We ran r2SCAN on zirconium incorporated on the strontium sublattice in SrCaGe (strontium calcium germanide) [No. 157] (1-in-9 replacement) and found that its a is 8.075 Å, its lattice constant c is 4.771 Å, its mean dopant-site bond length (CN = 15) is 3.645 Å and its lattice volume change on a per-atom basis is -2.765 %.

When intermetallic BaMgAu2Al2 [No. 164] is calculated with HISS+SOC, the calculated energy band gap is 0.00 eV.